RbPr₂CuS₄ (Cmcm); r2SCAN+rVV10 shifted to the HSE06 gap (remark: 4f levels left out); computed onset energy in excess of the band gap Eg 1.14 eV; threshold energy for direct absorption of 10 per micrometer 3.35 eV; direct absorption coefficient at 589 nm 0.80 per μm; ideal solar cell efficiency for a 0.5 μm thick absorber with direct absorption only 13.7 %
cinnabar-type mercuric selenide, holes; HSE06 + spin-orbit coupling; largest ratio of power factor to scattering time at 300 K 12 ×10¹⁰ W/(m K² s); largest ratio of power factor to scattering time at 600 K 27 ×10¹⁰ W/(m K² s); largest ratio of power factor to scattering time at 900 K 44 ×10¹⁰ W/(m K² s)
MnTa₃(PO₄)₆ (P1); r2SCAN+U; number of 3d electrons per manganese atom in filled states 4.8; occupied Mn 3d band centre relative to the VBM -3.70 eV; number of 5d electrons per tantalum atom in filled states 2.3; occupied Ta 5d band centre relative to the VBM -5.85 eV; number of 3p electrons per phosphorus atom in filled states 1.0; occupied P 3p band centre relative to the VBM -6.32 eV
Zr₂Rh/H-terminated diamond(111) interface; r2SCAN with HSE06 band edges (remark: this method failed its lab check); n-SBH 4.11 eV; p-SBH 1.18 eV
AgCo3Ru4O12 (Im-3); r²SCAN; theoretical density 7.21 g/cm³; energy relative to competing phases 116 meV atom⁻¹; cohesive energy of the solid 4.89 eV/atom; N(EF) 0.18 per eV per atom
Zn4P6N12S (I-43m); GW (G0W0@r2SCAN); computed lowest direct bandgap 6.45 eV; VBM quasiparticle weight Z 0.80; CBM quasiparticle weight Z 0.83; computed electronic band gap Eg with SOC included 6.26 eV; computed direct gap Eg,dir with spin-orbit coupling included 6.44 eV
BaZn3V2O8(OH)2 (R-3m), Zn vacancy, in the growth that favours it most; r2SCAN with HSE06 band edges (remark: By its imaginary polar vibration the perfect crystal would distort at 0 K, and these numbers are for the undistorted form); formation energy for EF in the middle of the band gap 0.99 eV
Cs₃Ho₂YS₆ (C2/m); r2SCAN+rVV10; electron density-of-states effective mass 1.2 m_0; effective density of states at the conduction band edge at 300 K 3.1e+19 per cm³; energy offset of the second conduction band from the first 0.59 eV; hole effective mass 0.99 m_0; hole density-of-states effective mass 1.9 m_0; effective density of states at the valence band edge at 300 K 6.6e+19 per cm³